Task: estimate the optB88-vdW result for NiPd₂Zn intermetallic (Fm3̄m, #225).
Answer: unit-cell volume 220.3 Å³, number of atoms in the cell 16 and volume per atom 13.77 Å³